First-principles data

At the the study of a defect in HSE06 (with r2SCAN+rVV10's lattice and size correction) level, H(i) in Zn3BeTe4 (I-42m, tetragonal) shows an EC − ED (HSE06) of 1.78 eV, a HSE06 defect acceptor level above the VBM of 0.98 eV, a depth of the deepest CTL from the closest band edge (HSE06 hybrid functional) of 0.98 eV and a formation energy of interstitial H⁺ at the valence band maximum (HSE06, relative to H2 gas) of 1.29 eV.
According to the study of a defect in HSE06 (with r2SCAN's lattice and size correction), interstitial H in Cu2SiSeS2 (Cmc21) has an EC − ED (HSE06) of 1.47 eV, a HSE06 defect acceptor level above the VBM of 0.84 eV, a depth of the deepest CTL from the closest band edge (HSE06 hybrid functional) of 0.84 eV and a formation energy of interstitial H⁺ at the valence band maximum (HSE06, relative to H2 gas) of 1.03 eV.